Computed values

| Compound | Space group | Functional | Volume of the conventional unit cell [Å³] | Number of atoms in the cell | Volume per atom [Å³] |
|---|---|---|---|---|---|
| TiNbV2N4 | No. 156 | TPSS | 89.60 | 8 | 11.20 |